We ran HSE06 on Pb₃Si₃Ge₂ (No. 25) and found that its unit-cell volume (8 atoms) is 221.2 Å³.

We ran r²SCAN on IrGe (Pnma) and found that its unit-cell volume (Z = 4) is 125.0 Å³.

We ran HSE06+D3 on Mg₂Al₂S₂Se₃ (No. 164) and found that its unit-cell volume (Z = 1) is 197.7 Å³.

We ran PBE on MgGa2Se4 (I-4) and found that its unit-cell volume is 370.0 Å³ and its number of formula units Z is 2.

We ran LDA on CaZn₅ (No. 191) and found that its unit-cell volume is 94.31 Å³ and its number of atoms in the cell is 6.

We ran MACE-MPA-0+D3(BJ) (machine-learned potential) on CaO2 (Cmcm) and found that its unit-cell volume (Z = 4) is 170.9 Å³.

We ran PBEsol on Ru₂PtCoAl (No. 107) and found that its unit-cell volume is 131.6 Å³, its number of formula units Z is 2 and its volume per atom is 13.16 Å³.

When CdHgZn₂Te₄ (No. 111) is calculated with HSE06, the unit-cell volume is 256.4 Å³, the number of formula units Z is 1 and the volume per atom is 32.05 Å³.

We ran HSE06 on CaZr(SO₄)₃ (No. 161) and found that its unit-cell volume (hexagonal axes, 102 atoms) is 1648 Å³ and its volume per atom is 16.16 Å³.

When beta-iron monoboride is calculated with HSEsol, the unit-cell volume (8 atoms) is 68.08 Å³.

When YIn₃ (No. 139) is calculated with r2SCAN+SOC, the unit-cell volume (8 atoms) is 200.1 Å³.

When RuSn₄ (No. 152) is calculated with PBEsol, the unit-cell volume is 339.3 Å³ and the number of atoms in the cell is 15.

We ran PBEsol on 6H-zinc monosulfide and found that its unit-cell volume is 230.1 Å³ and its number of atoms in the cell is 12.

When rock-salt boron monophosphide is calculated with MACE-MPA-0 (machine-learned potential), the unit-cell volume (8 atoms) is 82.04 Å³.

We ran vdW-DF3-opt2 on olivine-type Cd2GeO4 (Pnma) and found that its unit-cell volume (28 atoms) is 388.4 Å³ and its volume per atom is 13.87 Å³.

When Nb3Al4 (Immm) is calculated with rMS-RPBEl, the unit-cell volume is 233.2 Å³, the number of formula units Z is 2 and the volume per atom is 16.65 Å³.

When TaWMo₂ (No. 12) is calculated with AM05, the unit-cell volume is 126.3 Å³, the number of atoms in the cell is 8 and the volume per atom is 15.79 Å³.

We ran Stillinger-Weber (force field) on HgZn₃Se₄ (No. 156) and found that its unit-cell volume is 192.1 Å³ and its number of formula units Z is 1.

We ran r2SCAN+rVV10 on C₄H₁₀TeS₂Br₄ (No. 1) and found that its unit-cell volume (21 atoms) is 329.5 Å³.

When SrCa3Rh (P-1) is calculated with PBEsol, the unit-cell volume (Z = 2) is 342.5 Å³ and the volume per atom is 34.25 Å³.

We ran vdW-DF on Li₂Zn₂InSb (No. 160) and found that its unit-cell volume (hexagonal axes, 18 atoms) is 403.2 Å³.

When KCaGaNF (No. 129) is calculated with r²SCAN, the unit-cell volume (Z = 2) is 168.0 Å³ and the volume per atom is 16.80 Å³.

When hexagonal Pd₂Ge (No. 189) is calculated with PET-OMat-S (machine-learned potential), the unit-cell volume is 138.7 Å³ and the number of atoms in the cell is 9.

We ran HSE06 on AlB₂P₃ (No. 156) and found that its unit-cell volume (Z = 1) is 85.93 Å³ and its volume per atom is 14.32 Å³.